CsCl-type MnNi, uniaxial strain ε = -1.6% along [110] / r2SCAN+SOC / average DOS within approximately ±0.2 eV of the Fermi level 0.480 states/eV per atom / largest local magnetic moment (spin contribution) 3.832 μ_B / largest magnitude of the atomic orbital moment μL 0.048 μ_B
C11H14ClN3O (space group P21) / r2SCAN+rVV10 / closest H–N contact distance 1.01 Å / closest C–H contact distance 1.08 Å / closest C–O contact distance 1.24 Å / closest C–N contact distance 1.33 Å / distance between nearest carbon atoms 1.38 Å / closest H–Cl contact distance 2.13 Å